When PbHf$_{3}$O$_{8}$ (Immm) (-3% equibiaxial strain in (001)) is calculated with HSE12, the calculated band gap is 4.02 eV.

When LiAuPd$_{6}$ (P4/mmm) is calculated with PBEsol+DMFT, the calculated band gap is 0.00 eV.

We ran GW (G₀W₀@HSE06) on FeN (F-43m) and found that its calculated band gap is 1.42 eV.